Formula	Symmetry	Functional	Volume per atom [Å³/atom]
NaAg<sub>3</sub>Sc<sub>4</sub>S<sub>8</sub>	No. 166	DFT (r2SCAN)	19